formula  space group  method  result
Ti2TaPb  P4/mmm  r2SCAN  electric field gradient Vzz at Ti -1.03 ×10²¹ V/m²; EFG asymmetry parameter η at the Ti site 0.00; Ti quadrupolar coupling constant CQ (absolute value) 6.13 MHz; highest pure quadrupole resonance frequency of titanium 1.31 MHz; electric field gradient Vzz at Ta 32.4 ×10²¹ V/m²; EFG asymmetry parameter η at the Ta site 0.00
CdCePd₆  P4/mmm, tetragonal  r2SCAN  electric field gradient Vzz at Cd 2.09 ×10²¹ V/m²; EFG asymmetry parameter η at the Cd site 0.00
NbPSe  Immm  r2SCAN  electric field gradient Vzz at Se -10.4 ×10²¹ V/m²; EFG asymmetry parameter η at the Se site 0.31
AsCl₅Rb₂  I4mm, tetragonal  r²SCAN+rVV10  electric field gradient Vzz at Rb 1.27 ×10²¹ V/m²; EFG asymmetry parameter η at the Rb site 0.26; Rb quadrupolar coupling constant CQ (absolute value) 4.10 MHz; highest pure quadrupole resonance frequency of rubidium 2.07 MHz; electric field gradient Vzz at As -10.6 ×10²¹ V/m²; EFG asymmetry parameter η at the As site 0.00
Ca3PdIn3Ge2  P-62m  r2SCAN  electric field gradient Vzz at Ge -14.2 ×10²¹ V/m²; EFG asymmetry parameter η at the Ge site 0.00; Ge quadrupolar coupling constant CQ (absolute value) 67.4 MHz; highest pure quadrupole resonance frequency of germanium 11.2 MHz
rhombohedral DyFO  -  r2SCAN  electric field gradient Vzz at O -0.51 ×10²¹ V/m²; EFG asymmetry parameter η at the O site 0.00; O quadrupolar coupling constant CQ (absolute value) 0.316 MHz; highest pure quadrupole resonance frequency of oxygen 0.095 MHz; electric field gradient Vzz at F 1.03 ×10²¹ V/m²; EFG asymmetry parameter η at the F site 0.00
CrRh₁₄Sc  P4/mmm, tetragonal  r2SCAN  electric field gradient Vzz at Sc -0.17 ×10²¹ V/m²; EFG asymmetry parameter η at the Sc site 0.00; Sc quadrupolar coupling constant CQ (absolute value) 0.889 MHz; highest pure quadrupole resonance frequency of scandium 0.190 MHz
C₂H₃₀MgO₁₈S₂  R3̄, rhombohedral  r²SCAN+rVV10  electric field gradient Vzz at Mg -0.14 ×10²¹ V/m²; EFG asymmetry parameter η at the Mg site 0.00; Mg quadrupolar coupling constant CQ (absolute value) 0.671 MHz; highest pure quadrupole resonance frequency of magnesium 0.201 MHz; electric field gradient Vzz at C 2.00 ×10²¹ V/m²; EFG asymmetry parameter η at the C site 0.00
BGa₂LaRu₂  P4/mmm, tetragonal  r2SCAN  electric field gradient Vzz at La -14.7 ×10²¹ V/m²; EFG asymmetry parameter η at the La site 0.00; La quadrupolar coupling constant CQ (absolute value) 73.3 MHz; highest pure quadrupole resonance frequency of lanthanum 15.7 MHz; electric field gradient Vzz at Ru -7.15 ×10²¹ V/m²; EFG asymmetry parameter η at the Ru site 0.11
La5Mg4Ag  P4/mmm  r2SCAN  electric field gradient Vzz at Ag -3.05 ×10²¹ V/m²; EFG asymmetry parameter η at the Ag site 0.00
Sr3Cu2Zn9  Immm  r2SCAN  electric field gradient Vzz at Cu 3.98 ×10²¹ V/m²; EFG asymmetry parameter η at the Cu site 0.20; Cu quadrupolar coupling constant CQ (absolute value) 21.2 MHz; highest pure quadrupole resonance frequency of copper 10.6 MHz
Ag₂Br₆LiY  R3̄, rhombohedral  r²SCAN+rVV10  electric field gradient Vzz at Y -0.78 ×10²¹ V/m²; EFG asymmetry parameter η at the Y site 0.00; electric field gradient Vzz at Br -5.65 ×10²¹ V/m²; EFG asymmetry parameter η at the Br site 0.84; Br quadrupolar coupling constant CQ (absolute value) 42.2 MHz; highest pure quadrupole resonance frequency of bromine 23.4 MHz
AgAs₂CuSe₄  Fmm2, orthorhombic  r²SCAN+rVV10  electric field gradient Vzz at As 6.75 ×10²¹ V/m²; EFG asymmetry parameter η at the As site 0.02; As quadrupolar coupling constant CQ (absolute value) 50.8 MHz; highest pure quadrupole resonance frequency of arsenic 25.4 MHz
CoPt5As  P4/mmm  r2SCAN  electric field gradient Vzz at Co 0.87 ×10²¹ V/m²; EFG asymmetry parameter η at the Co site 0.07; Co quadrupolar coupling constant CQ (absolute value) 8.79 MHz; highest pure quadrupole resonance frequency of cobalt 1.88 MHz; electric field gradient Vzz at As 2.98 ×10²¹ V/m²; EFG asymmetry parameter η at the As site 0.03
EuIr₂Pa  Pmmn, orthorhombic  r2SCAN  electric field gradient Vzz at Eu 12.8 ×10²¹ V/m²; EFG asymmetry parameter η at the Eu site 0.32; Eu quadrupolar coupling constant CQ (absolute value) 279 MHz; highest pure quadrupole resonance frequency of europium 82.1 MHz
Ba2MgF6  P21/c  r2SCAN  electric field gradient Vzz at Ba -5.86 ×10²¹ V/m²; EFG asymmetry parameter η at the Ba site 0.43; Ba quadrupolar coupling constant CQ (absolute value) 33.4 MHz; highest pure quadrupole resonance frequency of barium 17.2 MHz; electric field gradient Vzz at Mg 0.76 ×10²¹ V/m²; EFG asymmetry parameter η at the Mg site 0.53
S₂Se₂Y₃  C2/m, monoclinic  r²SCAN+rVV10  electric field gradient Vzz at Se -2.04 ×10²¹ V/m²; EFG asymmetry parameter η at the Se site 0.34; electric field gradient Vzz at S -0.23 ×10²¹ V/m²; EFG asymmetry parameter η at the S site 0.71; S quadrupolar coupling constant CQ (absolute value) 0.382 MHz; highest pure quadrupole resonance frequency of sulfur 0.206 MHz
Ga₃Na₃O₈Pt  R3̄m, rhombohedral  r2SCAN  electric field gradient Vzz at Na -1.03 ×10²¹ V/m²; EFG asymmetry parameter η at the Na site 0.41; Na quadrupolar coupling constant CQ (absolute value) 2.59 MHz; highest pure quadrupole resonance frequency of sodium 1.33 MHz; electric field gradient Vzz at Ga 3.08 ×10²¹ V/m²; EFG asymmetry parameter η at the Ga site 0.25
sillenite-type Bi₁₂CrO₂₀  -  r²SCAN+U  electric field gradient Vzz at Bi -62.3 ×10²¹ V/m²; EFG asymmetry parameter η at the Bi site 0.20; Bi quadrupolar coupling constant CQ (absolute value) 636 MHz; highest pure quadrupole resonance frequency of bismuth 106 MHz; electric field gradient Vzz at Cr 0.00 ×10²¹ V/m²
AgLa₃Pd  P1̄, triclinic  r2SCAN  electric field gradient Vzz at Pd 7.42 ×10²¹ V/m²; EFG asymmetry parameter η at the Pd site 0.98; Pd quadrupolar coupling constant CQ (absolute value) 118 MHz; highest pure quadrupole resonance frequency of palladium 31.4 MHz; electric field gradient Vzz at Ag 8.51 ×10²¹ V/m²; EFG asymmetry parameter η at the Ag site 0.52
LaMg₅Sb₄  P3̄m1, trigonal  r²SCAN+rVV10  electric field gradient Vzz at La -0.28 ×10²¹ V/m²; EFG asymmetry parameter η at the La site 0.00; La quadrupolar coupling constant CQ (absolute value) 1.37 MHz; highest pure quadrupole resonance frequency of lanthanum 0.294 MHz
Ag₃Ga₂Sr  C2/m, monoclinic  r2SCAN  electric field gradient Vzz at Sr 1.59 ×10²¹ V/m²; EFG asymmetry parameter η at the Sr site 0.48; Sr quadrupolar coupling constant CQ (absolute value) 11.7 MHz; highest pure quadrupole resonance frequency of strontium 1.91 MHz
Hf₂P₂Ti  P4/mbm, tetragonal  r2SCAN  electric field gradient Vzz at Hf 7.55 ×10²¹ V/m²; EFG asymmetry parameter η at the Hf site 0.17; Hf quadrupolar coupling constant CQ (absolute value) 615 MHz; highest pure quadrupole resonance frequency of hafnium 131 MHz; electric field gradient Vzz at Ti -3.62 ×10²¹ V/m²; EFG asymmetry parameter η at the Ti site 0.00
AgBiLaO  P4/nmm, tetragonal  r2SCAN  electric field gradient Vzz at La 7.38 ×10²¹ V/m²; EFG asymmetry parameter η at the La site 0.00; La quadrupolar coupling constant CQ (absolute value) 36.8 MHz; highest pure quadrupole resonance frequency of lanthanum 7.88 MHz; electric field gradient Vzz at Ag -0.90 ×10²¹ V/m²; EFG asymmetry parameter η at the Ag site 0.00
C₁₁H₆As₂Fe₃O₉  Cmc2₁, orthorhombic  r²SCAN+rVV10  electric field gradient Vzz at As -8.52 ×10²¹ V/m²; EFG asymmetry parameter η at the As site 0.89; As quadrupolar coupling constant CQ (absolute value) 64.1 MHz; highest pure quadrupole resonance frequency of arsenic 36.0 MHz
Sr2NiPdIn4  Amm2  r2SCAN  electric field gradient Vzz at Ni -2.59 ×10²¹ V/m²; EFG asymmetry parameter η at the Ni site 0.33; Ni quadrupolar coupling constant CQ (absolute value) 10.1 MHz; highest pure quadrupole resonance frequency of nickel 5.16 MHz; electric field gradient Vzz at Pd 7.50 ×10²¹ V/m²; EFG asymmetry parameter η at the Pd site 0.11
Ga₂LaRu₂  I4/mmm, tetragonal  r2SCAN  electric field gradient Vzz at La 8.35 ×10²¹ V/m²; EFG asymmetry parameter η at the La site 0.00; La quadrupolar coupling constant CQ (absolute value) 41.6 MHz; highest pure quadrupole resonance frequency of lanthanum 8.92 MHz; electric field gradient Vzz at Ru 9.17 ×10²¹ V/m²; EFG asymmetry parameter η at the Ru site 0.00
Br₅CsCuY  C2/c, monoclinic  r²SCAN+rVV10  electric field gradient Vzz at Cs 7.75 ×10²¹ V/m²; EFG asymmetry parameter η at the Cs site 0.25; Cs quadrupolar coupling constant CQ (absolute value) 0.643 MHz; highest pure quadrupole resonance frequency of cesium 0.137 MHz; electric field gradient Vzz at Y -1.92 ×10²¹ V/m²; EFG asymmetry parameter η at the Y site 0.19
Hf2Ga2Al3  C2/m  r2SCAN  electric field gradient Vzz at Hf -15.2 ×10²¹ V/m²; EFG asymmetry parameter η at the Hf site 0.39; Hf quadrupolar coupling constant CQ (absolute value) 1236 MHz; highest pure quadrupole resonance frequency of hafnium 261 MHz; electric field gradient Vzz at Ga 2.57 ×10²¹ V/m²; EFG asymmetry parameter η at the Ga site 0.60
KLiS  P4/nmm  r2SCAN  electric field gradient Vzz at K 0.54 ×10²¹ V/m²; EFG asymmetry parameter η at the K site 0.00; K quadrupolar coupling constant CQ (absolute value) 0.783 MHz; highest pure quadrupole resonance frequency of potassium 0.392 MHz; electric field gradient Vzz at Li 0.073 ×10²¹ V/m²; EFG asymmetry parameter η at the Li site 0.00
CaCoGa₆  P4/mmm, tetragonal  r2SCAN  electric field gradient Vzz at Ca 2.21 ×10²¹ V/m²; EFG asymmetry parameter η at the Ca site 0.00; Ca quadrupolar coupling constant CQ (absolute value) 2.18 MHz; highest pure quadrupole resonance frequency of calcium 0.467 MHz; electric field gradient Vzz at Co -0.37 ×10²¹ V/m²; EFG asymmetry parameter η at the Co site 0.00
N₇Pa₃W  C222₁, orthorhombic  r2SCAN  electric field gradient Vzz at W -22.8 ×10²¹ V/m²; EFG asymmetry parameter η at the W site 0.60